Simulation summary

cubic double perovskite Ba2BiTaO6, electron carriers / r2SCAN + spin-orbit coupling / maximum PF/τ at 300 K 13 ×10¹⁰ W/(m K² s) / maximum PF/τ at 600 K 36 ×10¹⁰ W/(m K² s) / maximum PF/τ at 900 K 55 ×10¹⁰ W/(m K² s)
SrIn [R-3m, No. 166], started as R-3m / HSE06 hybrid DFT / bulk modulus B_0 22 GPa
Sr2Ni3PdSn4 [P-4m2, No. 115] / r2SCAN meta-GGA / electron occupation of the 5p subshell per tin atom 3.1 / centre of gravity of the occupied Sn 5p states with respect to the Fermi energy -2.74 eV
BiAsTe3 [P21/m] / HSE06 + spin-orbit coupling / undoped thermopower at 300 K with ∇T along the direction of best electrical conduction 11 μV K⁻¹ / undoped thermopower at 600 K with ∇T along the direction of best electrical conduction -69 μV K⁻¹ / undoped thermopower at 900 K with ∇T along the direction of best electrical conduction -73 μV K⁻¹ / thermoelectric power of the undoped crystal along its second-best conducting axis at 300 K -19 μV K⁻¹ / thermoelectric power of the undoped crystal along its second-best conducting axis at 600 K -130 μV K⁻¹ / thermoelectric power of the undoped crystal along its second-best conducting axis at 900 K -141 μV K⁻¹